## CdS2O7 (space group P2_1/c, No. 14)
DFT (r2SCAN) results
elastic constant (C44): 14.4 GPa
elastic constant (C55): 12.0 GPa
elastic constant (C66): 23.9 GPa
elastic constant (C15): 4.1 GPa
elastic constant (C25): 3.7 GPa
elastic constant (C35): 0.8 GPa

## MgTaIrZn (space group F-43m, No. 216)
DFT (r2SCAN) results
density: 12.38 g/cm³
mean distance to the nearest neighbour: 2.722 Å
lattice constant a: 6.286 Å
mean distance from the Ta site to its 8 nearest neighbours: 2.722 Å

## Au5Ag2In3(001) surface (space group C2/c, No. 15), 10.3 Å film
DFT (r2SCAN) results
surface energy: 0.79 J/m2

## TaW2Mo, (010) slab, about 11 Å thick (on the ordered crystal's own axes), with Nb for the outermost Mo
DFT (LDA) results
density of states within about 0.2 eV of the Fermi level: 0.707 states/eV per atom

## Sr2AlSi (space group Amm2, No. 38)
DFT (r2SCAN) results
interband ε2 (3 eV): 11
interband ε2 (5 eV): 6.0

## Fe2GeO4 (space group I41/a)
r²SCAN+U results
field gradient Vzz (O): 10.1 ×10²¹ V/m²
field gradient's asymmetry (O): 0.02
quadrupole coupling size (O): 6.22 MHz
highest NQR line (O): 1.87 MHz

## Mg3IrGa3Ge2 (space group P-62m, No. 189)
DFT (r2SCAN) results
mean Bader charge (Mg): 1.61 e
mean Bader charge (Ir): -2.05 e
mean Bader charge (Ga): 0.16 e
mean Bader charge (Ge): -1.64 e

## Ca2Zn2Al (space group Immm, No. 71)
MS2 results
density of states within about 0.2 eV of the Fermi level: 0.440 states/eV per atom

## AgAuF3 (space group P2_1/c, No. 14)
DFT (r2SCAN) results
distance to the next valence band: 0.00 eV

## CuAuIn2S4 (space group Fmm2), interstitial H, in the growth that favours it most
r²SCAN with HSE06 band edges results
formation energy with Fermi level in mid gap: 0.92 eV

## Pd4Cu2Al (space group P1, No. 1)
DFT (r2SCAN) results
states at the Fermi level per eV per atom of its element (Pd 4d): 0.28
states at the Fermi level per eV per atom of its element (Cu 3d): 0.10
states at the Fermi level per eV per atom of its element (Al 3p): 0.30

## beta-NbPt3, -2.4% biaxial strain in the (010) plane
PBEsol+DMFT results
largest lasting moment of a d shell in the paramagnet: 0.062 μB
largest instantaneous moment of a d shell: 1.707 μB
mass enhancement of the quasiparticles: 1.047